GdTl(001) (space group P4/mmm) (top layer Tl, then Gd) was studied in DFT-r2SCAN, where its E_vac − EF equals 4.0 eV.
Re₃Ir (space group Pm3̄m) was studied in SevenNet-0 (machine-learned potential), where its bulk modulus equals 362 GPa.
Within r2SCAN+rVV10, Rb3ScNp2Te6 (space group C2/m) is found to have a distance between the nearest scandium and tellurium atoms of 2.99 Å, a distance between the nearest neptunium and tellurium atoms of 3.16 Å and a distance between the nearest rubidium and tellurium atoms of 3.58 Å.
Within DFT-r2SCAN, AgMn2InS4 (space group I-42m) is found to have a hole effective mass mh* in the (001) plane of 5.3 m₀ and a hole effective mass along [001] of 2.2 m₀.